Calculated properties

Within r2SCAN meta-GGA, Sr2Pd3GaAl4 (P-4m2) (remark: metallic, and in good metals electrons carry most of the heat) is found to have a bulk over shear modulus of 4.04, a longitudinal sound speed of 4.39 km/s, a transverse sound speed of 1.89 km/s, a mean sound speed of 2.14 km/s, a Debye temperature of 234 K and a minimum lattice thermal conductivity of 0.61 W/(m K).
Y3Cu2In (P4/mmm) was studied in r2SCAN meta-GGA (remark: metallic, and in good metals electrons carry most of the heat), where its bulk over shear modulus equals 2.04, its longitudinal sound speed equals 4.32 km/s, its transverse sound speed equals 2.35 km/s, its mean sound speed equals 2.62 km/s, its Debye temperature equals 276 K and its minimum lattice thermal conductivity equals 0.63 W/(m K).
Within r2SCAN meta-GGA, CrRh5 (Cmmm) (remark: metallic, and in good metals electrons carry most of the heat) is found to have a bulk over shear modulus of 1.59, a longitudinal sound speed of 6.21 km/s, a transverse sound speed of 3.63 km/s, a mean sound speed of 4.02 km/s, a Debye temperature of 502 K and a minimum lattice thermal conductivity of 1.3 W/(m K).
Within r2SCAN meta-GGA, VRh6Zn5 (Cmmm) (remark: metallic, and in good metals electrons carry most of the heat) is found to have a bulk over shear modulus of 2.54, a longitudinal sound speed of 5.50 km/s, a transverse sound speed of 2.80 km/s, a mean sound speed of 3.14 km/s, a Debye temperature of 394 K and a minimum lattice thermal conductivity of 1.1 W/(m K).
Within r2SCAN meta-GGA, Sc2MgZn16 (R3m) (remark: metallic, and in good metals electrons carry most of the heat) is found to have a bulk over shear modulus of 1.67, a longitudinal sound speed of 5.02 km/s, a transverse sound speed of 2.90 km/s, a mean sound speed of 3.22 km/s, a Debye temperature of 387 K and a minimum lattice thermal conductivity of 0.98 W/(m K).
NbRu3Al2 (P4/mmm) was studied in r2SCAN meta-GGA (remark: metallic, and in good metals electrons carry most of the heat), where its bulk over shear modulus equals 1.92, its longitudinal sound speed equals 6.67 km/s, its transverse sound speed equals 3.70 km/s, its mean sound speed equals 4.12 km/s, its Debye temperature equals 506 K and its minimum lattice thermal conductivity equals 1.3 W/(m K).
yttrium fluoride (P63/m) was studied in r2SCAN meta-GGA, where its bulk over shear modulus equals 2.00, its longitudinal sound speed equals 5.28 km/s, its transverse sound speed equals 2.89 km/s, its mean sound speed equals 3.23 km/s, its Debye temperature equals 405 K and its minimum lattice thermal conductivity equals 1.1 W/(m K).
Within r2SCAN meta-GGA, zinc pyroarsenate (C2/c) is found to have a bulk over shear modulus of 2.21, a longitudinal sound speed of 5.46 km/s, a transverse sound speed of 2.90 km/s, a mean sound speed of 3.24 km/s, a Debye temperature of 419 K and a minimum lattice thermal conductivity of 1.2 W/(m K).
Within r2SCAN meta-GGA, YbAlO3 (Pnma) is found to have a bulk over shear modulus of 1.73, a longitudinal sound speed of 6.82 km/s, a transverse sound speed of 3.90 km/s, a mean sound speed of 4.33 km/s, a Debye temperature of 599 K and a minimum lattice thermal conductivity of 1.8 W/(m K).
Within r2SCAN+U, CoTaO4 (P2/c) is found to have a bulk over shear modulus of 2.24, a longitudinal sound speed of 6.71 km/s, a transverse sound speed of 3.55 km/s, a mean sound speed of 3.96 km/s, a Debye temperature of 547 K and a minimum lattice thermal conductivity of 1.6 W/(m K).
Cs2TlAlF6 (Fm-3m) was studied in r2SCAN meta-GGA, where its bulk over shear modulus equals 2.47, its longitudinal sound speed equals 3.48 km/s, its transverse sound speed equals 1.78 km/s, its mean sound speed equals 2.00 km/s, its Debye temperature equals 225 K and its minimum lattice thermal conductivity equals 0.56 W/(m K).
Ti2Ta2C3 (C2/m) was studied in r2SCAN meta-GGA (remark: metallic, and in good metals electrons carry most of the heat), where its bulk over shear modulus equals 1.57, its longitudinal sound speed equals 6.66 km/s, its transverse sound speed equals 3.91 km/s, its mean sound speed equals 4.33 km/s, its Debye temperature equals 562 K and its minimum lattice thermal conductivity equals 1.5 W/(m K).
Within r2SCAN meta-GGA, PdPtF6 (P21/c) is found to have a bulk over shear modulus of 2.13, a longitudinal sound speed of 3.19 km/s, a transverse sound speed of 1.71 km/s, a mean sound speed of 1.91 km/s, a Debye temperature of 239 K and a minimum lattice thermal conductivity of 0.65 W/(m K).
Within r2SCAN meta-GGA, Cs5PuO6 (C2/m) is found to have a bulk over shear modulus of 2.09, a longitudinal sound speed of 3.05 km/s, a transverse sound speed of 1.65 km/s, a mean sound speed of 1.84 km/s, a Debye temperature of 191 K and a minimum lattice thermal conductivity of 0.43 W/(m K).
Ni12Zn3Al (P4/mmm) was studied in r2SCAN meta-GGA (remark: metallic, and in good metals electrons carry most of the heat), where its bulk over shear modulus equals 2.35, its longitudinal sound speed equals 5.92 km/s, its transverse sound speed equals 3.09 km/s, its mean sound speed equals 3.45 km/s, its Debye temperature equals 462 K and its minimum lattice thermal conductivity equals 1.4 W/(m K).
YMg5Ir (Cmcm) was studied in r2SCAN meta-GGA (remark: metallic, and in good metals electrons carry most of the heat), where its bulk over shear modulus equals 1.88, its longitudinal sound speed equals 4.71 km/s, its transverse sound speed equals 2.63 km/s, its mean sound speed equals 2.92 km/s, its Debye temperature equals 312 K and its minimum lattice thermal conductivity equals 0.71 W/(m K).
Within r2SCAN+rVV10, SrInBi (Pnma) (remark: metallic, and in good metals electrons carry most of the heat) is found to have a bulk over shear modulus of 2.34, a longitudinal sound speed of 2.70 km/s, a transverse sound speed of 1.41 km/s, a mean sound speed of 1.58 km/s, a Debye temperature of 144 K and a minimum lattice thermal conductivity of 0.29 W/(m K).
CaTiSeO6 (P-31c) was studied in r2SCAN meta-GGA, where its bulk over shear modulus equals 2.07, its longitudinal sound speed equals 6.96 km/s, its transverse sound speed equals 3.77 km/s, its mean sound speed equals 4.21 km/s, its Debye temperature equals 548 K and its minimum lattice thermal conductivity equals 1.5 W/(m K).
Within r2SCAN+rVV10, Ba2ScInS5 (Cmc21) is found to have a bulk over shear modulus of 1.73, a longitudinal sound speed of 4.44 km/s, a transverse sound speed of 2.53 km/s, a mean sound speed of 2.81 km/s, a Debye temperature of 284 K and a minimum lattice thermal conductivity of 0.61 W/(m K).
TiCuAuAl (F-43m) was studied in r2SCAN meta-GGA (remark: metallic, and in good metals electrons carry most of the heat), where its bulk over shear modulus equals 4.16, its longitudinal sound speed equals 4.68 km/s, its transverse sound speed equals 1.99 km/s, its mean sound speed equals 2.25 km/s, its Debye temperature equals 272 K and its minimum lattice thermal conductivity equals 0.79 W/(m K).
BaLa2Ga6 (P6/mmm) was studied in r2SCAN meta-GGA (remark: metallic, and in good metals electrons carry most of the heat), where its bulk over shear modulus equals 1.32, its longitudinal sound speed equals 4.49 km/s, its transverse sound speed equals 2.75 km/s, its mean sound speed equals 3.04 km/s, its Debye temperature equals 308 K and its minimum lattice thermal conductivity equals 0.64 W/(m K).
Within r2SCAN meta-GGA, LaCoIr2Al4 (R-3m) (remark: metallic, and in good metals electrons carry most of the heat) is found to have a bulk over shear modulus of 1.71, a longitudinal sound speed of 5.06 km/s, a transverse sound speed of 2.90 km/s, a mean sound speed of 3.22 km/s, a Debye temperature of 374 K and a minimum lattice thermal conductivity of 0.92 W/(m K).
Within r2SCAN+rVV10, C9H11AlO2S (P-1) is found to have a bulk over shear modulus of 2.20, a longitudinal sound speed of 3.31 km/s, a transverse sound speed of 1.76 km/s, a mean sound speed of 1.97 km/s, a Debye temperature of 269 K and a minimum lattice thermal conductivity of 0.80 W/(m K).
HfVRh6 (P4/mmm) was studied in r2SCAN meta-GGA (remark: metallic, and in good metals electrons carry most of the heat), where its bulk over shear modulus equals 1.80, its longitudinal sound speed equals 6.03 km/s, its transverse sound speed equals 3.41 km/s, its mean sound speed equals 3.79 km/s, its Debye temperature equals 466 K and its minimum lattice thermal conductivity equals 1.2 W/(m K).